Simulation summary

- Br3 Cs3 I1 Rb1 (Amm2, orthorhombic): AM05 formation energy referenced to the Cmmm phases of Rb₄Br₃I and Cs₄Br₃I 1.623 meV/atom